Simulation summary

crystal & space group & method & result \\
\hline
CsSbTe2 & R3m & DFT-HSE06 & computed band-gap energy 1.1 eV \\
Be(NO$_{3}$)$_{2}$·4H$_{2}$O & I$\bar{4}$2d & r2SCAN+rVV10 shifted to the HSE06 gap & direct absorption edge (α = 1 μm⁻¹) 5.94 eV; computed onset energy in excess of the band gap E$_{g}$ 0.26 eV; direct absorption edge (α = 10 μm⁻¹) 6.89 eV; direct absorption coefficient at 589 nm 0.00 per μm; ideal PCE at 0.5 μm absorber thickness (direct transitions only) 0.0 % \\
RhIrZn$_{2}$ & Cm & DFT-r2SCAN & second-order elastic constant C$_{11}$ 314 GPa; second-order elastic constant C$_{12}$ 134 GPa; second-order elastic constant C$_{13}$ 147 GPa; second-order elastic constant C$_{22}$ 338 GPa; second-order elastic constant C$_{23}$ 149 GPa; second-order elastic constant C$_{33}$ 299 GPa \\
Fd-3m Co3O4(100) on C2/m Al2O3(100) & - & r2SCAN+rVV10 & work of separation 1.31 J/m²; shortest film–substrate distance 1.88 Å; interface dipole 0.419 eV \\